1. hexagonal antiperovskite Ba$_3$SbN, n-type conduction: r2SCAN with spin–orbit coupling (remark: The undoped crystal's own electrons and holes change the coefficient by 10 μV/K or more up to 10¹⁸ per cm³ at 900 K, and the second set's often at heavier doping and lower temperature too. Those values hang on the gap, and on giving electrons and holes the same relaxation time. r2SCAN usually makes a gap too narrow. HSE06 gives these bands a gap of 1.30 eV) absolute Seebeck coefficient S(T = 900 K) at doping level N = 1e+18 cm⁻³ -606 uV/K, absolute Seebeck coefficient S(T = 900 K) at doping level N = 1e+19 cm⁻³ -432 uV/K, absolute Seebeck coefficient S(T = 900 K) at doping level N = 1e+20 cm⁻³ -246 uV/K, absolute Seebeck coefficient S(T = 900 K) at doping level N = 1e+21 cm⁻³ -120 uV/K
2. C$_8$H$_5$N$_4$NaO$_4$ in P$\bar{1}$, no. 2, n-type conduction: r2SCAN with spin–orbit coupling (remark: The electrons are so heavy that they may hop rather than move in bands, which the calculation assumes) absolute Seebeck coefficient S(T = 900 K) at doping level N = 1e+18 cm⁻³ -742 uV/K, absolute Seebeck coefficient S(T = 900 K) at doping level N = 1e+19 cm⁻³ -544 uV/K, absolute Seebeck coefficient S(T = 900 K) at doping level N = 1e+20 cm⁻³ -345 uV/K, absolute Seebeck coefficient S(T = 900 K) at doping level N = 1e+21 cm⁻³ -138 uV/K
3. Ag$_2$HgGeSeS$_3$ in Cm, no. 8, hole-type charge carriers: r2SCAN with spin–orbit coupling (remark: The undoped crystal's own electrons and holes change the coefficient by 10 μV/K or more up to 10¹⁹ per cm³ at 600 K and up to 10²⁰ at 900 K, and the second set's often at heavier doping and lower temperature too. Those values, of which some even have their sign reversed, hang on the gap, and on giving electrons and holes the same relaxation time. r2SCAN usually makes a gap too narrow. HSE06 gives these bands a gap of 1.04 eV) absolute Seebeck coefficient S(T = 900 K) at doping level N = 1e+18 cm⁻³ -150 uV/K, absolute Seebeck coefficient S(T = 900 K) at doping level N = 1e+19 cm⁻³ 85 uV/K, absolute Seebeck coefficient S(T = 900 K) at doping level N = 1e+20 cm⁻³ 353 uV/K, absolute Seebeck coefficient S(T = 900 K) at doping level N = 1e+21 cm⁻³ 175 uV/K
4. K4BeP2 in R-3m, electrons: r2SCAN with spin–orbit coupling absolute Seebeck coefficient S(T = 900 K) at doping level N = 1e+18 cm⁻³ -498 uV/K, absolute Seebeck coefficient S(T = 900 K) at doping level N = 1e+19 cm⁻³ -302 uV/K, absolute Seebeck coefficient S(T = 900 K) at doping level N = 1e+20 cm⁻³ -130 uV/K